According to DFT-PBEsol, BaVNiP2 in I-4m2 (-0.8% biaxial strain in the (110) plane) has a strain perpendicular to the (110) plane of 0.458 %. According to DFT-r2SCAN, yttrium oxytelluride (Y2O2Te) in I4/mmm (+1% biaxial strain in the (110) plane) has a strain perpendicular to the (110) plane of -0.505 %.